According to rev-vdW-DF2, 3R-NbS2 (space group R3m) has a unit cell volume (hexagonal axes, 9 atoms) of 173.5 Å³.
According to r²SCAN+rVV10, Fe2GeS4 (space group P-42m) has a cell volume (7 atoms) of 140.3 Å³ and a volume per atom of 20.04 Å³.
At the DFT-r2SCAN level, Pb2Cu5Hf8 (space group Cmmm) shows a unit cell volume (Z = 2) of 588.3 Å³.
At the DFT-r2SCAN level, MnCe2BaN4 (space group Cmcm) shows a volume of the conventional unit cell of 525.4 Å³ and a number of formula units Z of 4.
At the DFT-r2SCAN level, MgNiHg4 (space group Cmmm) shows a unit cell volume of 488.2 Å³, a number of formula units Z of 4 and a volume per atom of 20.34 Å³.
According to MACE-MPA-0 (machine-learned potential), Na6B2AsP3 (space group R3) has a volume of the unit cell (hexagonal axes) of 815.9 Å³ and a number of formula units Z of 3.
At the DFT-r2SCAN level, InCuPd2Sc4 (space group R-3m) shows a conventional cell volume (hexagonal axes, 24 atoms) of 450.0 Å³.
At the HSEsol level, TiS3 (space group P21/m) shows a conventional cell volume (8 atoms) of 146.4 Å³.
According to r²SCAN+rVV10, LiCsAs (space group C2/m) has a volume of the unit cell (Z = 4) of 346.0 Å³.
According to SCAN+rVV10, CeFeGe3 (space group I4mm) has a cell volume of 174.4 Å³ and a number of atoms in the cell of 10.
According to MACE-MPA-0 (machine-learned potential), Ag2MgSr (space group R-3m) has a volume of the conventional unit cell (hexagonal axes, Z = 3) of 323.2 Å³.
At the PBEsol+D3(BJ) level, InBP2 (space group R3m) shows a volume of the unit cell (hexagonal axes) of 207.4 Å³, a number of formula units Z of 3 and a volume per atom of 17.28 Å³.
At the PBE+D3(BJ) level, SnZr2HfSe8 (space group C2/m) shows a volume of the conventional unit cell (Z = 2) of 593.4 Å³.
According to DFT-r2SCAN, ScAgSr2O4 (space group P4/mmm) has a unit cell volume (8 atoms) of 134.5 Å³ and a volume per atom of 16.81 Å³.
At the DFT-r2SCAN level, Ga2TiO4 (space group P2/m) shows a cell volume of 90.23 Å³ and a number of atoms in the cell of 7.
According to PET-OMat-S (machine-learned potential), CuSn2 (space group Fm-3m) has a volume of the unit cell (12 atoms) of 274.4 Å³.
At the MACE-MPA-0 (machine-learned potential) level, Cs2SeN2 (space group R-3m) (remark: doubtful: it relaxed to a cell whose proportions differ from the given one's by over 8%) shows a conventional cell volume (hexagonal axes, Z = 3) of 507.9 Å³.
At the DFT-r2SCAN level, IrCo3 (space group Pnma) shows a volume of the conventional unit cell of 189.4 Å³, a number of formula units Z of 4 and a volume per atom of 11.84 Å³.
According to DFT-r2SCAN, Ba5Ta4O15 (space group P-3m1) has a unit cell volume of 345.1 Å³ and a number of atoms in the cell of 24.
According to DFT-r2SCAN, Fe2SmB6 (space group Immm) has a unit cell volume (Z = 2) of 163.8 Å³.
At the DFT-PBEsol level, Ba2ZnAsBi (space group P21/m) shows a unit cell volume of 346.9 Å³ and a number of formula units Z of 2.
According to DFT-HSE06, Pt3MgLiSi (space group R3m) has a volume of the unit cell (hexagonal axes, 18 atoms) of 280.9 Å³ and a volume per atom of 15.61 Å³.
At the DFT-PBE level, bcc Ta shows a unit cell volume of 36.57 Å³ and a number of atoms in the cell of 2.
At the PET-OMAD-S (machine-learned potential) level, MgZrRh (space group P4/nmm) shows a unit cell volume (6 atoms) of 107.0 Å³.